First-principles data

When C14H10S5 [P-1, no. 2] is calculated with DFT-HSE06, the calculated smallest valence-to-conduction band separation at the same k-point is 3.11 eV and the calculated E_g^SOC is 3.00 eV. We ran HSE06+D3 on CuSiPS [R3m, no. 160] and found that its calculated smallest valence-to-conduction band separation at the same k-point is 2.00 eV, its ρ_calc is 3.73 g/cm^3 and its decomposition energy ΔE_d (compound minus competing phases) is 0 meV atom⁻¹.